{"compound": "Fe2PuI8", "space_group": "C2/m", "method": "r2SCAN+U+rVV10", "hull distance [meV/atom]": 68, "theoretical density [g/cm^3]": 5.20, "ΔE_f with SOC [eV atom⁻¹]": -0.669}
{"compound": "Cs2Rb3KF6", "space_group": "C2/m", "method": "DFT (r2SCAN)", "hull distance [meV/atom]": 16, "cohesive energy [eV atom⁻¹]": 3.67, "theoretical density [g/cm^3]": 3.98}
{"compound": "K2SbO2(PO4)", "space_group": "Pnma", "lab value": "density 3.53 g/cm³ (orthorhombic, X-ray density from cell)", "method": "DFT (r2SCAN)", "hull distance [meV/atom]": 0.0, "cohesive energy [eV atom⁻¹]": 4.62, "theoretical density [g/cm^3]": 3.54, "ΔE_f with SOC [eV atom⁻¹]": -2.150}
{"compound": "C9H12CuN2O7", "space_group": "P-1", "method": "r2SCAN+rVV10", "hull distance [meV/atom]": 154, "cohesive energy [eV atom⁻¹]": 4.80, "theoretical density [g/cm^3]": 1.89}
{"compound": "K2EuMgSb2", "space_group": "Pmc2_1", "method": "r2SCAN+rVV10", "hull distance [meV/atom]": 1, "cohesive energy [eV atom⁻¹]": 2.79, "theoretical density [g/cm^3]": 4.25, "ΔE_f with SOC [eV atom⁻¹]": -0.844}
{"compound": "Ag3Pb2PaSe6", "space_group": "C2/m", "method": "r2SCAN+rVV10", "hull distance [meV/atom]": 5, "cohesive energy [eV atom⁻¹]": 3.94, "theoretical density [g/cm^3]": 8.05, "ΔE_f with SOC [eV atom⁻¹]": -0.677}
{"compound": "NbWO4", "space_group": "Cmmm", "method": "r2SCAN+U", "hull distance [meV/atom]": 66, "theoretical density [g/cm^3]": 7.88}
{"compound": "TlBiHgF6", "space_group": "P-31c", "method": "DFT (r2SCAN)", "hull distance [meV/atom]": 94, "cohesive energy [eV atom⁻¹]": 3.17, "theoretical density [g/cm^3]": 6.60, "ΔE_f with SOC [eV atom⁻¹]": -1.950}
{"compound": "MgZnO2", "space_group": "R-3m", "method": "DFT (r2SCAN)", "hull distance [meV/atom]": 266, "cohesive energy [eV atom⁻¹]": 4.25, "theoretical density [g/cm^3]": 4.19}
{"compound": "C12H10O2", "space_group": "P2_1/c", "method": "r2SCAN+rVV10", "hull distance [meV/atom]": 387, "cohesive energy [eV atom⁻¹]": 5.03, "theoretical density [g/cm^3]": 1.33}
{"compound": "C3H2F3N", "space_group": "P212121", "method": "r2SCAN+rVV10", "hull distance [meV/atom]": 383, "cohesive energy [eV atom⁻¹]": 4.58, "theoretical density [g/cm^3]": 1.76}
{"compound": "C4H4Li2O6 (lithium tartrate)", "space_group": "P2_1/c", "method": "r2SCAN+rVV10", "hull distance [meV/atom]": 124, "cohesive energy [eV atom⁻¹]": 4.96, "theoretical density [g/cm^3]": 1.91}